Calculated properties

Calculations on Cs5BiO [Immm] with HSE06 with spin-orbit coupling where it matters, at 300 K yield an electron density-of-states effective mass (HSE06) of 0.19 m_0.